Within DFT-r2SCAN, K2HfCl2F4 [C2/m] is found to have a closest Hf–F contact distance of 1.99 angstrom, a closest Hf–Cl contact distance of 2.50 angstrom and a closest K–F contact distance of 2.70 angstrom.
monoclinic ZnSn2O2Cl2 [C2/m] was studied in RPA@r2SCAN, where its formation enthalpy equals -1.41 eV atom⁻¹.
trigonal IrBaSiO6 [P312] was studied in DFT-r2SCAN, where its near-Fermi-level density of states (DOS, window half-width ≈ 0.2 eV) equals 0.197 states/eV per atom, its electron spin polarization in an energy window around E_F equals 64.07 % and its largest atomic spin magnetic moment equals 1.266 Bohr magnetons.
trigonal ZrMg2N2 [P-3m1] (uniaxially strained by -3% along [0001]) was studied in DFT-r2SCAN, where its unit-cell parameter a equals 3.205 angstrom, its c lattice constant equals 7.499 angstrom, its D_calc equals 4.178 g/cm³, its average nearest-neighbor distance equals 2.229 angstrom, its shortest Mg nearest-neighbour distance equals 2.228 angstrom and its longest Mg bond length in the first coordination shell equals 2.228 angstrom.
Within DFT-r2SCAN, orthorhombic AlHf2Sc2 [Cmcm] is found to have a Sc-3d N(E_F) per eV per Sc atom of 1.02, a Hf-5d N(E_F) per eV per Hf atom of 0.65 and an Al-3p N(E_F) per eV per Al atom of 0.20.
orthorhombic PdNiTl2Cs2Se4 [Pmm2] (superlattice with a 1 + 1 repeat) was studied in DFT-HSE06, where its volume equals 30.6 Å³/atom.
Within r2SCAN+rVV10, C15H14ClN5O4 [C2/c] is found to have an energy separation ΔE to the next valence band of 0.00 eV.
Ag2CuInS4 [I-4] was studied in DFT-r2SCAN, where its average on-site harmonic force constant for silver equals 65 N/m, its average on-site harmonic force constant for copper equals 99 N/m, its average on-site harmonic force constant for indium equals 138 N/m and its average on-site harmonic force constant for sulfur equals 121 N/m.
orthorhombic Zn4AuPt2 [Cmmm] was studied in DFT-r2SCAN, where its absorption cross section per unit volume of a small sphere in water from 400 to 700 nm equals 21 μm²/μm³ and its absorption cross section per unit volume of a small sphere in water from 700 to 1350 nm equals 4.6 μm²/μm³.
hexagonal InMgSc [P63/mmc] was studied in DFT-r2SCAN, where its ⟨V_Bader⟩(Sc) equals 14.8 Å³, its ⟨V_Bader⟩(Mg) equals 7.5 Å³ and its ⟨V_Bader⟩(In) equals 44.4 Å³.
tetragonal SnMgLa2 [P4/mmm] was studied in DFT-r2SCAN, where its elastic shear modulus equals 24.2 GPa, its modulus of elasticity equals 61.8 GPa, its Poisson's ratio σ equals 0.27, its D_calc equals 5.73 g/cm³, its B equals 44.8 GPa and its Ranganathan–Ostoja-Starzewski anisotropy index equals 2.5.
Within r2SCAN+rVV10, Ba4RhAg [C2/c] is found to have an intraband plasma frequency of 1.26 eV, a Fermi-surface rms average of v_F of 2.64 ×10⁵ m/s, a ρλ of 86.7 ×10⁻¹⁶ Ω m², a min. plasma freq. of 1.16 eV, a maximum plasma frequency of 1.36 eV and a product of resistivity and electron mean free path along the most favourable axis of 72.3 ×10⁻¹⁶ Ω m².
Within r2SCAN+U, monoclinic CoZnGe2O6 [P21/c] is found to have a volume of 11.6 Å³/atom.
tetragonal GaNi7As2 [I4/mmm] was studied in DFT-r2SCAN, where its unit-cell parameter a equals 3.633 angstrom, its c lattice constant equals 18.67 angstrom, its D_calc equals 8.494 g/cm³, its average nearest-neighbor distance equals 2.366 angstrom, its shortest Ga nearest-neighbour distance equals 2.499 angstrom and its longest Ga bond length in the first coordination shell equals 2.569 angstrom.
The (001) surface plane of tetragonal CuNiScSi2 [I-4m2] (terminated by half a layer of Sc, with Si beneath) was studied in DFT-r2SCAN, where its workfunction equals 3.60 eV.
tetragonal Al2Zr2Sc [P4/mbm] was studied in DFT-r2SCAN, where its B equals 97.9 GPa.